Simulation summary

r²SCAN predicts that IrLiF6 (R-3) has a mean onsite force constant of the lithium atoms of 41 N/m, a mean onsite force constant of the iridium atoms of 980 N/m and a mean onsite force constant of the fluorine atoms of 158 N/m.

r²SCAN+rVV10 gives ordered Sc2Te2.5Se0.5 (C2/m) a mean onsite force constant of the scandium atoms of 93 N/m, a mean onsite force constant of the tellurium atoms of 91 N/m and a mean onsite force constant of the selenium atoms of 81 N/m.

r²SCAN gives beta-PbO2 (P42/mnm) a mean onsite force constant of the lead atoms of 293 N/m and a mean onsite force constant of the oxygen atoms of 162 N/m.

r²SCAN predicts that Cr4GeS8 (F-43m) has a mean onsite force constant of the chromium atoms of 194 N/m, a mean onsite force constant of the germanium atoms of 200 N/m and a mean onsite force constant of the sulfur atoms of 150 N/m.

r²SCAN+rVV10 predicts that GaPt3O8 (R-3m) has a mean onsite force constant of the platinum atoms of 671 N/m, a mean onsite force constant of the gallium atoms of 189 N/m and a mean onsite force constant of the oxygen atoms of 246 N/m.

r²SCAN predicts that RhLi4SbO6 (C2) has a mean onsite force constant of the lithium atoms of 47 N/m, a mean onsite force constant of the rhodium atoms of 550 N/m, a mean onsite force constant of the antimony atoms of 592 N/m and a mean onsite force constant of the oxygen atoms of 209 N/m.

r²SCAN+U predicts that AgNiAuO4 (Imma) has a mean onsite force constant of the silver atoms of 81 N/m, a mean onsite force constant of the nickel atoms of 209 N/m, a mean onsite force constant of the gold atoms of 579 N/m and a mean onsite force constant of the oxygen atoms of 170 N/m.

r²SCAN predicts that CoFeMn6 (P4/mmm) has a mean onsite force constant of the manganese atoms of 133 N/m, a mean onsite force constant of the iron atoms of 144 N/m and a mean onsite force constant of the cobalt atoms of 148 N/m.

r²SCAN predicts that RhMnTiSi (F-43m) has a mean onsite force constant of the titanium atoms of 231 N/m, a mean onsite force constant of the manganese atoms of 218 N/m, a mean onsite force constant of the rhodium atoms of 252 N/m and a mean onsite force constant of the silicon atoms of 161 N/m.

r²SCAN predicts that K2ZnSe2O6 (R-3m) has a mean onsite force constant of the potassium atoms of 41 N/m, a mean onsite force constant of the zinc atoms of 110 N/m, a mean onsite force constant of the selenium atoms of 586 N/m and a mean onsite force constant of the oxygen atoms of 214 N/m.